Simulation summary

## CdK2Ge2F12 (I-4)
r2SCAN results
cell volume (34 atoms): 562.0 Å³

## Na2CuO2 (sodium copper oxide) (C2/m)
r2SCAN+U results
cell volume (Z = 4): 246.2 Å³
volume per atom: 12.31 Å³

## Na2HfCl6 (sodium hafnium chloride) (P-31m)
r2SCAN+rVV10 results
cell volume: 233.1 Å³
number of formula units Z: 1
volume per atom: 25.90 Å³

## BAl5As6 (Pmm2)
SevenNet-0 (machine-learned potential) results
cell volume (12 atoms): 261.3 Å³